Crystal; Symmetry; Functional; CBM effective mass [m₀]
AuPS2; Cm; r2SCAN+rVV10; 0.40